First-principles data

Task: estimate the r2SCAN+rVV10 result for amorphous niobium titanium oxide (Ti/(Nb+Ti) = 0.32) (remark: a learned potential made the glass; this method failed its lab check; its conductivities tend to be low).
Answer: AF thermal conductivity at 100 K 0.432 W/m·K, AF thermal conductivity at 150 K 0.602 W/m·K, AF thermal conductivity at 200 K 0.721 W/m·K, AF thermal conductivity at 250 K 0.806 W/m·K, AF thermal conductivity at 400 K 0.945 W/m·K and AF thermal conductivity at 500 K 0.990 W/m·K